Computed values

TaNb2WC4 (#166), R-3m configuration, 40% heteroatomic pairs / MACE-MPA-0 (machine-learned potential) / energy relative to the R3m order with 20% unlike pairs: 0.748 meV/atom